DFT results

formula, symmetry, theory, result
CdZnO2, #26, DFT-LDA, unit cell volume 106.9 Å³; number of formula units Z 2
TaVS5, #107, PET-OMAD-S (machine-learned potential), unit cell volume (14 atoms) 430.7 Å³